trigonal La₂O₃(0001)/Au(100) | r2SCAN+rVV10 (remark: this method missed its lab check) | film ε_∞,zz (z along the surface normal) 4.42